Simulation summary

DFT-HSE06 gives Cs$_2$LiSb [Cmcm, #63] a unit cell volume of 705.0 Å³ and a number of atoms in the cell of 16. PET-OMat-S (machine-learned potential) predicts that InGaTa2O8 [Cm] has a unit cell volume (24 atoms) of 331.8 Å³. DFT-r2SCAN predicts that V2AgCu [P4mm, No. 99] has a unit cell volume (Z = 1) of 55.78 Å³ and a volume per atom of 13.95 Å³. PET-MAD-S 1.6 (machine-learned potential) gives scheelite-type CaMoO4 [I41/a] a conventional cell volume of 311.6 Å³, a number of formula units Z of 4 and a volume per atom of 12.98 Å³. EAM (force field) gives PtCo3Al [Imm2] (remark: doubtful: it relaxed to a cell whose proportions differ from the given one's by over 8%) a unit cell volume (Z = 2) of 127.0 Å³. DFT-r2SCAN predicts that ordered BaAg$_3$In$_{0.5}$Al$_{0.5}$ [C2/m, #12] has a cell volume of 527.6 Å³, a number of atoms in the cell of 20 and a volume per atom of 26.38 Å³. DFT-HSE06 gives HfIr$_2$Sc$_3$ [Fmm2, #42] a volume of the conventional unit cell (24 atoms) of 483.8 Å³ and a volume per atom of 20.16 Å³. DFT (LDA) predicts that scacchite (Cl$_2$Mn) has a unit-cell volume (hexagonal axes, 9 atoms) of 185.2 Å³ and a volume per atom of 20.58 Å³. SevenNet-l3i5 (machine-learned potential) predicts that CaF$_6$Sr$_2$ [Immm, #71] has a volume of the unit cell (Z = 2) of 284.6 Å³. DFT-r2SCAN predicts that HfNi$_2$Si$_2$Ti [Amm2, #38] has a unit cell volume of 173.2 Å³ and a number of formula units Z of 2. DFT (LDA) gives ordered GeS$_{0.25}$Te$_{0.25}$Se$_{0.5}$ [Pm, #6] a conventional cell volume of 178.8 Å³ and a number of atoms in the cell of 8. PET-MAD-S 1.6+D3(BJ) (machine-learned potential) predicts that Cl$_5$Cs$_2$IPbSn [Pmmm, #47] has a unit-cell volume (10 atoms) of 375.1 Å³. DFT-r2SCAN predicts that Ge$_2$O$_5$Sn [Pbam, #55] has a unit cell volume of 372.2 Å³ and a number of atoms in the cell of 32. DFT-r2SCAN gives La2Rh3CuSi4 [P-4m2] a unit-cell volume (Z = 1) of 175.6 Å³. DFT (LDA) predicts that Ga$_2$Sc [Cmcm, #63] has a cell volume (12 atoms) of 206.1 Å³ and a volume per atom of 17.17 Å³. r²SCAN+rVV10 gives Bi$_2$S$_5$Si [I4/mmm, #139] a cell volume (32 atoms) of 779.8 Å³ and a volume per atom of 24.37 Å³.